crystal & space group & theory & result \\
\hline
Cs$_2$CaAg$_2$(SCN)$_6$·2H$_2$O & P2$_1$/c, no. 14 & r²SCAN+rVV10 & EFG tensor eigenvalue V$_{zz}$ for Cs -3.81 ×10²¹ V/m²; Cs quadrupolar asymmetry parameter η$_Q$ 0.39; size of the Cs NMR quadrupolar coupling C$_Q$ 0.316 MHz; highest pure quadrupole resonance frequency of cesium 0.067 MHz; EFG tensor eigenvalue V$_{zz}$ for Ag -5.17 ×10²¹ V/m²; Ag quadrupolar asymmetry parameter η$_Q$ 0.97 \\
Sc$_4$HfPd$_5$ & P4/mmm, no. 123 & r²SCAN & EFG tensor eigenvalue V$_{zz}$ for Hf 3.71 ×10²¹ V/m²; Hf quadrupolar asymmetry parameter η$_Q$ 0.00; size of the Hf NMR quadrupolar coupling C$_Q$ 302 MHz; highest pure quadrupole resonance frequency of hafnium 64.7 MHz \\
Y$_5$Sn$_3$C & P6$_3$/mcm, no. 193 & r²SCAN & EFG tensor eigenvalue V$_{zz}$ for Sn 15.6 ×10²¹ V/m²; Sn quadrupolar asymmetry parameter η$_Q$ 0.55; EFG tensor eigenvalue V$_{zz}$ for C -1.06 ×10²¹ V/m²; C quadrupolar asymmetry parameter η$_Q$ 0.00 \\
Ba$_7$AgSb$_2$O$_2$ & I4/mmm, no. 139 & r²SCAN+rVV10 & EFG tensor eigenvalue V$_{zz}$ for Ag 3.94 ×10²¹ V/m²; Ag quadrupolar asymmetry parameter η$_Q$ 0.03; EFG tensor eigenvalue V$_{zz}$ for Sb -5.65 ×10²¹ V/m²; Sb quadrupolar asymmetry parameter η$_Q$ 0.07; size of the Sb NMR quadrupolar coupling C$_Q$ 74.2 MHz; highest pure quadrupole resonance frequency of antimony 22.2 MHz \\